Calculated properties

Calculations on neutral Mo on the W site (next to 6 Te) in W3MoS6Te2 (space group No. 187) (36-atom cell, from the pure elements) with DFT-LDA (remark: doubtful: it includes the strain energy of another functional's geometry) yield a formation energy E_f of -0.6 eV.

With HSE06 with spin–orbit coupling, we obtain for holes in BaZnB2O5 (space group C2) a maximum PF/τ at room temperature of 18 ×10¹⁰ W/(m K² s), a maximum PF/τ at 600 K of 26 ×10¹⁰ W/(m K² s) and a maximum PF/τ at 900 K of 26 ×10¹⁰ W/(m K² s).

Calculations on SrAg2HfF8 (space group No. 47) with r2SCAN shifted to the HSE06 gap yield a direct absorption onset at α = 1 μm⁻¹ of 5.74 eV, a computed energy difference ΔE (absorption onset minus band gap) of 1.28 eV, a direct absorption onset at α = 10 μm⁻¹ of 6.45 eV, a direct absorption coefficient at 589 nm of 0.00 per μm and a maximum theoretical PV efficiency for a 0.5-micrometer-thick absorber (direct absorption only) of 0.0 %.

Calculations on TiPt3Ga (space group No. 15) with r²SCAN yield an unscreened free-carrier plasma energy ħω_p of 3.56 eV, a smallest principal Drude plasma energy ħω_p of 2.47 eV, a lowest plasmon energy of 13.45 eV, a total solar absorptance of an opaque surface of 43 %, a light transmittance τv of a 10 nm layer of 18 % and a spectral width of the indefinite-permittivity range of 0.00 eV.

Calculations on AsSeF (space group No. 31) with r2SCAN+rVV10 yield a formation energy per atom of -1.1 eV per atom.

Calculations on RhNiCu (space group No. 156) with MACE-MPA-0 (machine-learned potential) yield a lowest zone-center optical phonon frequency (negative if imaginary) of 101.8 cm-1.

With DD-r2SCANH with spin-orbit coupling, we obtain for carlfriesite (CaTe3O8) a computed E_gap of 4.5 eV.

Calculations on zincblende boron nitride with BEEF-vdW yield a c33 of 780 GPa, a c44 of 442 GPa and a c66 of 442 GPa. In the lab, it shows a C44 of 480 GPa (cubic).